Simulation summary

At the r²SCAN+rVV10 level, C$_{14}$H$_{16}$O$_2$ (P$\bar{1}$, no. 2) shows an electron density of states mass of 7.5 m_e, an effective density of conduction states at 300 K of 5.1e+20 per cm³, a distance to the next conduction band of 0.01 eV, a hole mass of 9.0 m_e, a hole density of states mass of 8.5 m_e and an effective density of valence states at 300 K of 6.2e+20 per cm³. According to r²SCAN shifted to the HSE06 gap, Tl$_2$SrF$_8$ (C2/m, no. 12) has an onset of direct absorption at 1 per μm of 4.43 eV, a computed onset above band gap of 0.14 eV, an onset of direct absorption at 10 per μm of 5.29 eV, a direct absorption at 589 nm of 0.00 per μm and an efficiency of an ideal solar cell 0.5 μm thick by direct absorption of 0.0 %. According to r2SCAN, Ba$_6$AgIn$_5$ (Cmmm, no. 65) has a colour CIELAB (L*) of 82, a colour CIELAB (a*) of -1, a colour CIELAB (b*) of 3 and a colour CIELAB (C*) of 4. At the r²SCAN+rVV10 level, C$_7$H$_7$IO$_3$ (P2$_1$/c, no. 14) shows an energy above hull of 254 meV/atom, a cohesive energy of 4.77 eV/atom, a density of 2.38 g/cm³ and a formation energy with spin-orbit coupling of -0.309 eV/atom. According to PET-MAD-S 1.6 (machine-learned potential), the AuAsTe (001) surface (P2$_1$/c, no. 14) (12.9 Å thin film) has a surface energy of 0.4 J/m². At the r²SCAN+U level, V(CO$_3$)$_2$ (vanadium(IV) carbonate) (P2$_1$/c, no. 14) shows a vibrational free energy (50 K) of 113 meV/atom, a vibrational free energy (100 K) of 112 meV/atom, a vibrational free energy (200 K) of 105 meV/atom, a vibrational free energy (298 K) of 93 meV/atom, a vibrational free energy (600 K) of 29 meV/atom and a vibrational free energy (1000 K) of -105 meV/atom. At the r2SCAN level, BaLaMnS4 (Cmcm) shows a volume of 24 Å³ per atom. According to r2SCAN, Ni$_3$AgZn$_4$ (R$\bar{3}$m, no. 166) has a states at the Fermi level of 0.47 per eV per atom. At the r2SCAN level, MgPd$_8$Al$_2$ (Immm, no. 71) shows a bulk modulus of 152 GPa. At the r2SCAN level, Fr$_2$KH$_3$ (I4/mmm, no. 139) shows a lowest optical phonon at the zone centre (negative if imaginary) of 25.65 cm⁻¹, a mean electronic relative permittivity of 3.055, a long-wavelength refractive index (mean over directions) of 1.748 and a birefringence (extraordinary less ordinary index) of -0.018. At the r2SCAN level, Cu$_3$TaTe$_2$S$_2$ (Cmm2, no. 35) shows a mean longitudinal polar phonon of 34 meV. According to HSE06, B20 PtAl (P213) has a formation energy of -1.2 eV per atom. As measured, it has a formation enthalpy of -47.95 kcal/mol, or -1.04 eV/atom (298 K). At the PBEsol+DMFT level, hexagonal vanadium diboride shows a largest lasting moment of a d shell in the paramagnet of 0.109 μB, a largest instantaneous moment of a d shell of 1.762 μB and a mass enhancement of the quasiparticles of 1.183. At the r²SCAN+rVV10 with HSE06 band edges level, a V$_{\mathrm{Tl}}$ center in Tl$_2$GeSe$_3$ (P$\bar{1}$, no. 2) (Wyckoff 2i, x = 0.25, y = 0.18, z = 0.89, growth conditions giving the defect its lowest formation energy) shows a formation energy with Fermi level at valence band top (charge 0) of 1.15 eV and a formation energy with Fermi level at valence band top (charge -1) of 1.17 eV. According to r2SCAN, TiPt3 (P63/mmc) has an interband ε2 (3 eV) of 34 and an interband ε2 (5 eV) of 7.9. According to r2SCAN, MnRh$_2$S$_4$ (Fd$\bar{3}$m, no. 227) (calculated at 600 K) has a cubic forces at classical thermal displacements percent of harmonic of 21, a four phonon percent of heat carrying phonons scattering of 8 and a tunnelling percent of conductivity of 2. According to r2SCAN, CuVO3 (Cm) has an elastic constant (C11) of 43.2 GPa, an elastic constant (C12) of 16.4 GPa, an elastic constant (C13) of 1.2 GPa, an elastic constant (C22) of 125 GPa, an elastic constant (C23) of 8.9 GPa and an elastic constant (C33) of 16.9 GPa. At the r²SCAN+rVV10 with HSE06 band edges level, cubic SiGe(110)/tetragonal AlInP$_2$(100) [zincblende (110)] (remark: not checked against measurements) shows a valence offset (film less substrate) of 1.03 eV and a conduction offset (film less substrate) of -0.15 eV. At the r2SCAN level, Y$_4$Ni$_{11}$In$_{20}$ (C2/m, no. 12) shows a plasma frequency of 3.36 eV, a rms Fermi velocity of 4.68 ×10⁵ m/s, a resistivity times mean free path of 21.4 ×10⁻¹⁶ Ω m², a lowest plasma frequency of 1.86 eV, a highest plasma frequency of 5.10 eV and a resistivity times mean free path along best axis of 9.56 ×10⁻¹⁶ Ω m². At the r2SCAN level, LaScPt$_2$Sn$_2$ (P$\bar{3}$m1, no. 164) (remark: metallic, and in good metals electrons carry most of the heat) shows a bulk over shear modulus of 2.45, a longitudinal sound speed of 4.04 km/s, a transverse sound speed of 2.08 km/s, a mean sound speed of 2.33 km/s, a Debye temperature of 245 K and a minimum lattice thermal conductivity of 0.57 W/(m K). At the r²SCAN+rVV10 level, the cubic TiW(110) [bcc (110)]/β-Ba$_2$TiO$_4$(10$\bar{1}$) interface (remark: this method failed a lab check: work of separation) shows a work of separation of 1.89 J/m². According to r2SCAN, Y2MgHf (P4/mmm) has a volume of 27 Å³ per atom. At the RPA@r²SCAN level, CoNiGa$_2$ (Pm, no. 6) (remark: doubtful: it includes the strain energy of another functional's geometry) shows a formation energy of -0.2 eV per atom. According to r²SCAN+rVV10, NaHf2Te4 (P2/m) has a plasma frequency of 3.00 eV, a rms Fermi velocity of 5.48 ×10⁵ m/s, a resistivity times mean free path of 30.6 ×10⁻¹⁶ Ω m², a lowest plasma frequency of 0.78 eV, a highest plasma frequency of 3.71 eV and a resistivity times mean free path along best axis of 19.8 ×10⁻¹⁶ Ω m².